Formula & Symmetry & Functional & Result \\
\hline
AsGa₂Sb & Ima2, no. 46 & r²SCAN & conventional cell volume 870.3 Å³; number of formula units Z 8 \\
PdPtZn & Cm, no. 8 & r²SCAN & conventional cell volume (Z = 4) 173.3 Å³ \\